{"compound": "elpasolite Cs2KScCl6", "space_group": "Fm-3m", "method": "GW (G0W0 from r2SCAN)", "calculated energy band gap [eV]": 7.70}
{"compound": "Nd2Zr2O7", "space_group": "Fd-3m", "method": "r²SCAN", "remark": "4f levels left out", "calculated energy band gap [eV]": 4.09}
{"compound": "CaMgAl2", "space_group": "Fm-3m", "method": "MS2", "calculated energy band gap [eV]": 0.00}
{"compound": "CaYCuAs2", "space_group": "P6_3mc", "method": "HSE", "calculated energy band gap [eV]": 0.28}
{"compound": "PdPt3S8", "space_group": "P-3m1", "method": "HSE06+D3(BJ)", "calculated energy band gap [eV]": 0.71}
{"compound": "CaB2C6", "space_group": "Fmm2", "method": "r2SCAN+rVV10", "calculated energy band gap [eV]": 0.73}
{"compound": "SiGe (Ge fraction 0.109)", "space_group": "Fd-3m", "system": "random solid solution", "method": "HSE", "calculated energy band gap [eV]": 1.12}
{"compound": "Zr2Ni4InGa", "space_group": "P-3m1", "system": "(10-10) surface plane, slab thickness = 10.8 Å", "method": "HSE", "calculated energy band gap [eV]": 0.00}